DFT results

C₃H₈CaNO₇P [No. 4] was studied in r2SCAN+rVV10, where its shear modulus μ equals 22.1 GPa, its modulus of elasticity in tension equals 55.5 GPa, its ν equals 0.25, its crystal density equals 2.12 g/cm³, its bulk modulus under hydrostatic loading equals 36.3 GPa and its universal elastic anisotropy index equals 0.88.

As₂AuCa₂Cu [No. 187] was studied in DFT-r2SCAN, where its density of states at the Fermi level equals 0.021 per eV per atom.